PBEsol, with HSE06's band energies predicts that Al3AgAs2Se2 (P-4m2) has an acoustic phonons' share of the electrons' resistance, to the nearest 5% of 0.00 %, a momentum relaxation time of electrons of 95 fs, an electron mobility from full matrix elements, along the best axis of 940 cm²/(V s), a size of the Seebeck coefficient with 10¹⁸ electrons per cm³, by that model of 230 μV/K, an electrons' density-of-states mass on HSE06's bands of 0.17 mₑ and an acoustic phonons' share of the holes' resistance, to the nearest 5% of 5 %.